DFT results

PdMgF₆ (space group R3̄) was studied in r²SCAN, where its second-order elastic constant C11 equals 70.0 GPa, its second-order elastic constant C12 equals 0.5 GPa, its second-order elastic constant C13 equals 35.5 GPa, its second-order elastic constant C33 equals 98.9 GPa, its second-order elastic constant C44 equals 53.3 GPa and its second-order elastic constant C14 equals -23.0 GPa.
Within r²SCAN, MgZrPd6 (space group P4/mmm) is found to have a second-order elastic constant C11 of 204 GPa, a second-order elastic constant C12 of 138 GPa, a second-order elastic constant C13 of 137 GPa, a second-order elastic constant C33 of 196 GPa, a second-order elastic constant C44 of 89.8 GPa and a second-order elastic constant C66 of 87.4 GPa.
ZnMg₄ (space group I4/m) was studied in r²SCAN, where its second-order elastic constant C11 equals 61.4 GPa, its second-order elastic constant C12 equals 25.5 GPa, its second-order elastic constant C13 equals 40.1 GPa, its second-order elastic constant C33 equals 57.3 GPa, its second-order elastic constant C44 equals 33.8 GPa and its second-order elastic constant C66 equals 15.0 GPa.
Within r²SCAN, Ru3IrO8 (space group Immm) is found to have a second-order elastic constant C44 of 29.3 GPa, a second-order elastic constant C55 of 120 GPa and a second-order elastic constant C66 of 125 GPa.
Within r2SCAN+rVV10, C₅H₁₁O₆P (space group P1̄) is found to have a second-order elastic constant C44 of 8.0 GPa, a second-order elastic constant C55 of 8.2 GPa, a second-order elastic constant C66 of 4.8 GPa, a second-order elastic constant C14 of -0.8 GPa, a second-order elastic constant C15 of -4.6 GPa and a second-order elastic constant C16 of 2.2 GPa.
Within r²SCAN, Sn₂CuLa₈ (space group C2/m) is found to have a second-order elastic constant C11 of 53.7 GPa, a second-order elastic constant C12 of 29.4 GPa, a second-order elastic constant C13 of 20.5 GPa, a second-order elastic constant C22 of 61.9 GPa, a second-order elastic constant C23 of 37.6 GPa and a second-order elastic constant C33 of 51.1 GPa.
Y₄Te₃Se₂S₂ (space group C2/m) was studied in r2SCAN+rVV10, where its second-order elastic constant C46 equals 12.6 GPa.
Within r²SCAN, Zn₃Cu₇Ca₂ (space group P2/m) is found to have a second-order elastic constant C11 of 133 GPa, a second-order elastic constant C12 of 79.7 GPa, a second-order elastic constant C13 of 57.0 GPa, a second-order elastic constant C22 of 165 GPa, a second-order elastic constant C23 of 71.4 GPa and a second-order elastic constant C33 of 137 GPa.